First-principles data

Compound & Symmetry & Method & Molar heat capacity at constant volume at 50 K [J/(mol K)] & Molar heat capacity at constant volume at 100 K [J/(mol K)] & Molar heat capacity at constant volume at 200 K [J/(mol K)] & Molar heat capacity at constant volume at 298 K [J/(mol K)] & Molar heat capacity at constant volume at 600 K [J/(mol K)] & Molar heat capacity at constant volume at 1000 K [J/(mol K)] \\
\hline
BaCoP$_2$O$_7$ & No. 2 & r2SCAN+U & 37 & 86 & 146 & 184 & 239 & 260 \\
Ba(NH$_3$)$_2$Br$_2$ & No. 166 & r2SCAN+rVV10 & 58 & 103 & 143 & 161 & 189 & 216 \\